Simulation summary

According to DFT-HSE06, a W dopant on a Hf site next to a Sc dopant on a Hf site (WHf–ScHf) in m-HfO₂ has a double donor level (+2/+1) above Ev of 0.15 eV, a double donor level (+2/+1) below Ec of 5.53 eV, a donor level (+1/0) above Ev of 3.04 eV, a donor ionization energy (+1/0) of 2.65 eV, an acceptor ionization energy (0/−1) of 3.72 eV and an acceptor level (0/−1) below Ec of 1.97 eV.

At the DFT-HSE06 level, W on Ta's site in wolframite InTaO4 (P2/c) shows a donor level (+1/0) above Ev of 3.89 eV, a donor ionization energy (+1/0) of 1.41 eV, an acceptor ionization energy (0/−1) of 4.52 eV, an acceptor level (0/−1) below Ec of 0.78 eV, a double acceptor level (−1/−2) above Ev of 5.26 eV and a double acceptor level (−1/−2) below Ec of 0.04 eV.